Simulation summary

crystal  space group  theory  remark  calculated E_g [eV]
KCdSb  P4/nmm  HSE  -  0.4
Fe2GaC  P63/mmc  LDA  not the ground state  0.0